Simulation summary

Q: What does r2SCAN meta-GGA give for Ti2PtSi2 [C2/m]?
A: The mean net atomic charge of Ti from Bader analysis is 1.37 e, the mean net atomic charge of Pt from Bader analysis is -2.00 e and the mean net atomic charge of Si from Bader analysis is -0.37 e.

Task: estimate the r2SCAN meta-GGA result for Sr$_2$CoCuN [P4/mmm, No. 123].
Answer: highest N NQR frequency 0.949 MHz